SnCu3 (P6_3/mmc) by PBEsol → unit cell volume (8 atoms) 111.1 Å³
BaCuRuAs2 (I-4m2) by SevenNet-l3i5 (machine-learned potential) → unit cell volume 211.5 Å³, number of formula units Z 2
SnMn3 (Fm-3m) by HSE06 (remark: not the ground state) → unit cell volume (Z = 4) 289.8 Å³
SnInAg3AuNi6 (P3m1) by PET-OMat-S (machine-learned potential) → unit cell volume 195.6 Å³, number of atoms in the cell 12
PdNbSi (Pnma) by r2SCAN+rVV10 → unit cell volume 179.4 Å³, number of formula units Z 4
Mg2Cd2SeTe3 (P3m1) by SevenNet-l3i5 (machine-learned potential) → unit cell volume 268.9 Å³, number of formula units Z 1
Cu3La4Sr8O6N6 (Immm) by r2SCAN → unit cell volume 947.7 Å³, number of atoms in the cell 54, volume per atom 17.55 Å³
ZrSb (Cmcm) by r2SCAN+rVV10 → unit cell volume (Z = 12) 564.0 Å³
SnHfIn2Cu2O8 (Imm2) by PBEsol → unit cell volume (28 atoms) 356.8 Å³, volume per atom 12.74 Å³
Ga3AlP2Sb2 (Pm) by PBEsol → unit cell volume 192.4 Å³, number of formula units Z 1, volume per atom 24.05 Å³
RhLa (Cmcm) by HSE06 → unit cell volume 188.2 Å³, number of atoms in the cell 8
KNdZnTe3 (Cmcm) by r2SCAN → unit cell volume 840.7 Å³, number of atoms in the cell 24
PbSi (I-4m2) by PET-OMAD-S (machine-learned potential) → unit cell volume 94.26 Å³, number of formula units Z 2
Pt7Ti9N2 (Pm-3m) by r2SCAN → unit cell volume (Z = 2) 517.0 Å³
Ni2Mg3Gd2 (Cmmm) by r2SCAN → unit cell volume 304.6 Å³, number of atoms in the cell 14, volume per atom 21.76 Å³
PtGeS4 (P2/m) by LDA (remark: doubtful: it relaxed to a cell whose proportions differ from the given one's by over 8%) → unit cell volume (6 atoms) 106.5 Å³, volume per atom 17.76 Å³
Mg5Pd4Ga (P4/mmm) by r2SCAN → unit cell volume 161.8 Å³, number of formula units Z 1
CsRbF2 (R-3m) by r2SCAN+D3(BJ) → unit cell volume (hexagonal axes) 292.4 Å³, number of formula units Z 3
CuBaTeF (P4/nmm) by vdW-DF3-opt2 → unit cell volume 180.3 Å³, number of atoms in the cell 8
Ge5SiN8 (F-43m) by PBE → unit cell volume (56 atoms) 558.3 Å³
Ga2ScN3 (R3m) by r2SCAN → unit cell volume (hexagonal axes) 209.9 Å³, number of formula units Z 3, volume per atom 11.66 Å³
HfPt2S3Se3 (P3m1) by rVV10 → unit cell volume (9 atoms) 195.2 Å³
Zr2HfSiS8 (P-4m2) by MACE-MPA-0 (machine-learned potential) → unit cell volume 246.6 Å³, number of formula units Z 1
MoTiGe (Pmmn) by PET-OMAD-S (machine-learned potential) → unit cell volume (Z = 2) 93.44 Å³